[r²SCAN] tetragonal TaNb2Ru (P4/mmm): interband part of Im ε(ω) at a photon energy of 3 eV = 15, interband part of Im ε(ω) at a photon energy of 5 eV = 17
[PBEsol] rhombohedral AgSnP (R3m): lowest Γ-point phonon frequency excluding acoustic modes (imaginary reported as negative) = 54.70 cm^-1, average ε∞ = 11.45, directionally averaged long-wavelength refractive index = 3.383
[r²SCAN] tetragonal La9AlSn2 (P4/mmm): DOS at the Fermi level = 1.25 per eV per atom
[r2SCAN+rVV10] triclinic CaSn2F6(001) (P-1), F termination above Sn: E_surf = 0.18 J m⁻²
[r²SCAN] Zr5NiSn3 (P63/mcm): avg. Bader vol. (Zr) = 16.5 Å³, avg. Bader vol. (Ni) = 18.7 Å³, avg. Bader vol. (Sn) = 29.4 Å³
[r²SCAN] tetragonal Pd5Ag2Te (I4mm): electronic density of states N(EF) with SO coupling = 0.38 per eV per atom
[r²SCAN] monoclinic Ba3SrN2F2 (Cm): highest thickness-shear piezoelectric coupling K² = 26.9 %, maximum effective transverse piezoelectric stress constant of a clamped thin film = 2.03 C/m2, energy-harvesting figure of merit FOM_max = 9.6 GPa
[r²SCAN] tetragonal Cu2InAl3 (P-4m2): per-atom electron population of the occupied Al(3p) states = 2.2, band center ε_3p − EF of occupied Al states = -3.51 eV
[r²SCAN] ScMgCuAg (F-43m): small-sphere absorption in water over the 400–700 nm range = 31 μm²/μm³, small-sphere absorption in water over the 700–1350 nm range = 4.8 μm²/μm³
[r²SCAN] Mn5Si3-type Zr5Si3 (P63/mcm), dilute Bi solute (remark: it replaces Si): heat of solution ΔH_sol at the solubility limit = 0.56 eV, misfit volume ΔV = 11.8 Å³ per solute atom
[r2SCAN+SOC] trigonal HfTiVN3 (P3m1): ΔEf = -1.62 eV atom⁻¹
[HSE06] monoclinic hafnium dioxide, indium at the hafnium position (In_{Hf}) (remark: the host may rearrange around In_Hf(+1)): ε(+/0) − Ev = 0.35 eV, Ec − ε(+/0) = 5.34 eV
[r²SCAN] hexagonal Ni2P (dinickel phosphide) (P-62m): relative increase in electrical resistivity with temperature at 300 K = 0.37 % per K, electrical resistivity at 77 K = 6.7 μΩ-cm, ρ_wire (8 nm, 300 K, best of three axes) = 57 μΩ-cm, 300 K current-weighted mean free path of conduction electrons = 3.8 nm, Drude momentum relaxation time at 300 K = 8.1 fs, Wiedemann–Franz electronic thermal conductivity at 300 K = 18 W/(m·K)
[r2SCAN+U] monoclinic Ca3Co2O6 (C2/c): largest spin magnetic moment in an atom-centered sphere = 2.94 μ_B; vs measured: Ca3Co2O6 (R-3c): ordered moment 5.3 μB (for Co, CoII site, long-period incommensurate structure, moments along c, neutron diffraction)
[LDA] cubic FeBe4Al (F-43m): ΔEf = -0.25 eV atom⁻¹
[r2SCAN+U] triclinic Hf2MoO6 (P-1): elastic constant C11 = 458 GPa, elastic constant C12 = 189 GPa, elastic constant C13 = 157 GPa, elastic constant C22 = 276 GPa, elastic constant C23 = 185 GPa, elastic constant C33 = 403 GPa